DFT results

1. monoclinic Mg-Pd-Ga compound Mg2PdGa (P2_1/m): r²SCAN magnitude of the Ga quadrupole coupling constant 26.5 MHz, highest ν_NQR(Ga) 14.9 MHz
2. tetragonal rubidium barium nickel fluoride (RbBa2Ni2F11) (I4/mmm): r2SCAN+U magnitude of the Ba quadrupole coupling constant 17.1 MHz, highest ν_NQR(Ba) 8.57 MHz, principal component of the electric field gradient at the nickel site -14.0 ×10²¹ V/m², (Vxx − Vyy)/Vzz at the Ni site 0.00, magnitude of the Ni quadrupole coupling constant 55.0 MHz, highest ν_NQR(Ni) 27.5 MHz
3. KCu2VSe4 (Ama2): r²SCAN magnitude of the V quadrupole coupling constant 0.867 MHz, highest ν_NQR(V) 0.184 MHz
4. hexagonal cerium iridium aluminum hydride (CeIrAlH2) (P6_3/mmc): r²SCAN magnitude of the H quadrupole coupling constant 0.071 MHz, highest ν_NQR(H) 0.053 MHz
5. NaAlAs2O7 (P21/c): r²SCAN magnitude of the Al quadrupole coupling constant 2.26 MHz, highest ν_NQR(Al) 0.628 MHz
6. monoclinic Ag-Ga-Al compound Ag8Ga2Al (C2/m): r²SCAN magnitude of the Al quadrupole coupling constant 0.745 MHz, highest ν_NQR(Al) 0.204 MHz
7. La2Ir3Pd2B4 (Fmmm): r²SCAN magnitude of the Pd quadrupole coupling constant 83.9 MHz, highest ν_NQR(Pd) 22.5 MHz, principal component of the electric field gradient at the boron site 1.11 ×10²¹ V/m², (Vxx − Vyy)/Vzz at the B site 0.60, magnitude of the B quadrupole coupling constant 1.09 MHz, highest ν_NQR(B) 0.574 MHz
8. hexagonal Hf-Zn-Bi compound Hf5ZnBi3 (P6_3/mcm): r²SCAN magnitude of the Bi quadrupole coupling constant 99.5 MHz, highest ν_NQR(Bi) 16.5 MHz
9. orthorhombic barium lanthanum titanium oxide (BaLa2TiO5) (Immm): r2SCAN+U magnitude of the La quadrupole coupling constant 76.5 MHz, highest ν_NQR(La) 16.3 MHz, principal component of the electric field gradient at the titanium site 9.57 ×10²¹ V/m², (Vxx − Vyy)/Vzz at the Ti site 0.14, magnitude of the Ti quadrupole coupling constant 57.2 MHz, highest ν_NQR(Ti) 12.2 MHz
10. Ti4CoNi (P4/mmm): r²SCAN magnitude of the Ni quadrupole coupling constant 5.00 MHz, highest ν_NQR(Ni) 2.50 MHz
11. hexagonal Sc-Mg-Zn compound ScMgZn (P6_3/mmc): r²SCAN magnitude of the Mg quadrupole coupling constant 0.285 MHz, highest ν_NQR(Mg) 0.086 MHz, principal component of the electric field gradient at the zinc site -0.34 ×10²¹ V/m², (Vxx − Vyy)/Vzz at the Zn site 0.00, magnitude of the Zn quadrupole coupling constant 1.00 MHz, highest ν_NQR(Zn) 0.300 MHz
12. monoclinic CuLaSeTe (P2_1/c): r2SCAN+rVV10 magnitude of the Cu quadrupole coupling constant 5.66 MHz, highest ν_NQR(Cu) 3.10 MHz, principal component of the electric field gradient at the tellurium site 23.7 ×10²¹ V/m², (Vxx − Vyy)/Vzz at the Te site 0.50, principal component of the electric field gradient at the selenium site 7.93 ×10²¹ V/m², (Vxx − Vyy)/Vzz at the Se site 0.50
13. Sc4PbC2S (P-6m2): r²SCAN magnitude of the S quadrupole coupling constant 3.67 MHz, highest ν_NQR(S) 1.83 MHz
14. trigonal hafnium niobium carbide (Hf2NbC3) (P-3m1): r²SCAN magnitude of the Nb quadrupole coupling constant 22.6 MHz, highest ν_NQR(Nb) 3.77 MHz
15. triclinic C14H15BrN2O (P-1): r2SCAN+rVV10 magnitude of the Br quadrupole coupling constant 590 MHz, highest ν_NQR(Br) 295 MHz
16. MnBrCl (C2/m): r2SCAN+U+rVV10 magnitude of the Br quadrupole coupling constant 14.2 MHz, highest ν_NQR(Br) 7.50 MHz, principal component of the electric field gradient at the chlorine site -2.74 ×10²¹ V/m², (Vxx − Vyy)/Vzz at the Cl site 0.27, magnitude of the Cl quadrupole coupling constant 5.42 MHz, highest ν_NQR(Cl) 2.74 MHz